First-principles data

Calculations on Rb3TaS4 (space group I-43m) with SCAN yield a cell volume V (Z = 2) of 516.3 Å³. Calculations on AuAlSi2 (space group R-3m) with DFT-r2SCAN yield a cell volume V (hexagonal axes) of 461.0 Å³ and a number of atoms in the cell of 24. Calculations on ordered Si0.5Ge0.5 (space group Pmma, No. 51) with PW91 yield a cell volume V (4 atoms) of 88.10 Å³ and a volume per atom of 22.02 Å³. With MACE-MPA-0 (machine-learned potential), we obtain for Hg4AgPd4 (space group I4/mmm, No. 139) a cell volume V (18 atoms) of 331.2 Å³. With DFT-r2SCAN, we obtain for CsScTe2 (space group R-3m, No. 166) a cell volume V (hexagonal axes, Z = 3) of 436.8 Å³. With DFT-PBEsol, we obtain for SrZnO2 (space group Cmcm, No. 63) a cell volume V of 217.0 Å³, a number of formula units Z of 4 and a volume per atom of 13.56 Å³. With DFT-r2SCAN, we obtain for Y2Pt (space group Pnma, No. 62) a cell volume V of 302.2 Å³ and a number of formula units Z of 4. Calculations on YNi2Be2C (space group I4/mmm, No. 139) with DFT-r2SCAN yield a cell volume V of 146.4 Å³, a number of atoms in the cell of 12 and a volume per atom of 12.20 Å³. With DFT-HSE06, we obtain for CuCd2AlS4 (space group Cm) a cell volume V of 367.4 Å³ and a number of formula units Z of 2. Calculations on BeCuAgGeS4 (space group I-4) with MACE-MPA-0 (machine-learned potential) yield a cell volume V of 301.3 Å³ and a number of atoms in the cell of 16. Calculations on TiNbN2 (space group P4/mmm, No. 123) with DFT-PBEsol yield a cell volume V (4 atoms) of 39.74 Å³. With r²SCAN+U, we obtain for O3-NaCrO2 (space group R-3m, No. 166) a cell volume V (hexagonal axes) of 121.9 Å³ and a number of atoms in the cell of 12. With DFT-HSE06, we obtain for K3AlP2 (space group Ibam, No. 72) a cell volume V (Z = 4) of 698.0 Å³. With WC, we obtain for MoO3 (space group P-421m, No. 113) a cell volume V of 225.5 Å³ and a number of atoms in the cell of 16. Calculations on CePtSb (space group F-43m, No. 216) with DFT-r2SCAN yield a cell volume V of 309.0 Å³ and a number of atoms in the cell of 12. Calculations on Cd2TeSe (space group R3m, No. 160) with PET-OMat-S (machine-learned potential) yield a cell volume V (hexagonal axes) of 396.8 Å³ and a number of formula units Z of 3. With DFT (LDA), we obtain for Mg3ZnSe3Te (space group P1, No. 1) a cell volume V of 416.3 Å³ and a number of formula units Z of 2. With DFT-r2SCAN, we obtain for Ca3GeN3 (space group R-3) a cell volume V (hexagonal axes) of 677.3 Å³, a number of formula units Z of 6 and a volume per atom of 16.13 Å³. With DFT-r2SCAN, we obtain for Sc3BeC2H2F (space group P63mc, No. 186) a cell volume V of 188.3 Å³ and a number of atoms in the cell of 18. Calculations on BaN6 (space group P21/m) with vdW-DF yield a cell volume V (14 atoms) of 244.5 Å³. Calculations on Sr2Au2Bi (space group Cmmm, No. 65) with r²SCAN+rVV10 yield a cell volume V (Z = 2) of 278.8 Å³. Calculations on beta-Hg(IO3)2 with r²SCAN+rVV10 yield a cell volume V of 285.5 Å³, a number of atoms in the cell of 18 and a volume per atom of 15.86 Å³. Calculations on Pb2ZrSnO6 (space group P4mm, No. 99) with DFT-r2SCAN yield a cell volume V (Z = 1) of 141.0 Å³. With DFT-r2SCAN, we obtain for La3CuO5 (space group P21/m, No. 11) a cell volume V (Z = 2) of 303.7 Å³. Calculations on K2LiMoCl6 (space group R3, No. 146) with r²SCAN+U+rVV10 yield a cell volume V (hexagonal axes) of 2240 Å³, a number of formula units Z of 9 and a volume per atom of 24.89 Å³. With DFT-PBEsol, we obtain for Y3Pd3Zn2Cd (space group Amm2, No. 38) a cell volume V (Z = 2) of 352.5 Å³. Calculations on ScBe2 (space group P6/mmm, No. 191) with DFT-r2SCAN yield a cell volume V (3 atoms) of 41.40 Å³. Calculations on K2PtS2 (space group Immm, No. 71) with r²SCAN+rVV10 yield a cell volume V (10 atoms) of 235.8 Å³ and a volume per atom of 23.58 Å³. With r²SCANh, we obtain for pyrite-type SiP2 (space group Pa-3, No. 205) a cell volume V (Z = 4) of 186.1 Å³ and a volume per atom of 15.51 Å³. Calculations on WZrS2Te2 (space group P-6m2, No. 187) with rVV10 yield a cell volume V (6 atoms) of 140.2 Å³ and a volume per atom of 23.37 Å³. With DFT-PBE, we obtain for Lu6VSb2 (space group P-62m, No. 189) a cell volume V of 234.7 Å³ and a number of atoms in the cell of 9. Calculations on TaCo6In (space group P63/mmc) with DFT-PBE yield a cell volume V (16 atoms) of 201.6 Å³ and a volume per atom of 12.60 Å³.